DFT results

1. Ca3Pd3Ga2 [Cmcm]: r2SCAN Ca 3d PDOS at E_F (states/eV/Ca atom) 0.34, Pd 4d PDOS at E_F (states/eV/Pd atom) 0.20, Ga 4s PDOS at E_F (states/eV/Ga atom) 0.056, Ga 4p PDOS at E_F (states/eV/Ga atom) 0.82
2. Ca2Pd4GaSb3 [P-4m2]: r2SCAN Ca 3d PDOS at E_F (states/eV/Ca atom) 0.36, Pd 4d PDOS at E_F (states/eV/Pd atom) 0.33, Ga 4s PDOS at E_F (states/eV/Ga atom) 0.13, Ga 4p PDOS at E_F (states/eV/Ga atom) 0.45, Sb 5s PDOS at E_F (states/eV/Sb atom) 0.057, Sb 5p PDOS at E_F (states/eV/Sb atom) 0.55
3. ScMgCu4Al2 [P4/mmm]: r2SCAN Sc 3d PDOS at E_F (states/eV/Sc atom) 0.75, Cu 3d PDOS at E_F (states/eV/Cu atom) 0.079, Al 3p PDOS at E_F (states/eV/Al atom) 0.35
4. Ca2IrN2 [I4/mmm]: r2SCAN Ca 3d PDOS at E_F (states/eV/Ca atom) 0.18, Ir 5d PDOS at E_F (states/eV/Ir atom) 0.85, N 2p PDOS at E_F (states/eV/N atom) 0.35
5. Sc2Zr4Ga3C3 [C2/c]: r2SCAN Sc 3d PDOS at E_F (states/eV/Sc atom) 0.49, Zr 4d PDOS at E_F (states/eV/Zr atom) 0.48, Ga 4s PDOS at E_F (states/eV/Ga atom) 0.022, Ga 4p PDOS at E_F (states/eV/Ga atom) 0.20, C 2p PDOS at E_F (states/eV/C atom) 0.074
6. CrFe2Pt [P4/mmm]: r2SCAN Cr 3d PDOS at E_F (states/eV/Cr atom) 0.21, Fe 3d PDOS at E_F (states/eV/Fe atom) 0.45, Pt 5d PDOS at E_F (states/eV/Pt atom) 0.090
7. V2PdPt3 [Pmm2]: r2SCAN V 3d PDOS at E_F (states/eV/V atom) 0.86, Pd 4d PDOS at E_F (states/eV/Pd atom) 0.24, Pt 5d PDOS at E_F (states/eV/Pt atom) 0.25
8. Ag3Au4Zn2 [C2/m]: r2SCAN Ag 4d PDOS at E_F (states/eV/Ag atom) 0.040, Au 5d PDOS at E_F (states/eV/Au atom) 0.058, Zn 3d PDOS at E_F (states/eV/Zn atom) 0.005
9. TlBa2CuHgO5 [I4mm]: r2SCAN+U Tl 6s PDOS at E_F (states/eV/Tl atom) 0.23, Tl 6p PDOS at E_F (states/eV/Tl atom) 0.16, Ba 5d PDOS at E_F (states/eV/Ba atom) 0.009, Cu 3d PDOS at E_F (states/eV/Cu atom) 0.22, Hg 5d PDOS at E_F (states/eV/Hg atom) 0.019, O 2p PDOS at E_F (states/eV/O atom) 0.18
10. HfZr3Mo8 [R3m]: r2SCAN Hf 5d PDOS at E_F (states/eV/Hf atom) 0.44, Zr 4d PDOS at E_F (states/eV/Zr atom) 0.46, Mo 4d PDOS at E_F (states/eV/Mo atom) 0.43
11. Zr2PdCu2 [P4/mbm]: r2SCAN Zr 4d PDOS at E_F (states/eV/Zr atom) 1.30, Pd 4d PDOS at E_F (states/eV/Pd atom) 0.20, Cu 3d PDOS at E_F (states/eV/Cu atom) 0.15
12. Ba5Mg4In4 [I4/m]: r2SCAN Ba 5d PDOS at E_F (states/eV/Ba atom) 0.80, In 5s PDOS at E_F (states/eV/In atom) 0.020, In 5p PDOS at E_F (states/eV/In atom) 1.16